Simulation summary

SiO2 (10-10) surface (space group No. 155) by r2SCAN → surface energy 1.2 J/m2; vs expt.: SiO2 (quartz, P3121): surface energy 1.03 J/m² (single crystal, (10-10) face, fracture surface energy, may include dissipation, double cantilever beam cleavage)
HfKCl14 (space group No. 1) by r²SCAN+rVV10 shifted to the HSE06 gap → static refractive index n(0) 2.06, ε_inf 4.24, n at 589 nm 1.91, birefringence Δn at long wavelengths 0.661, birefringence Δn at 589 nm 0.558, direct optical absorption onset E_onset at 1 μm⁻¹ 1.21 eV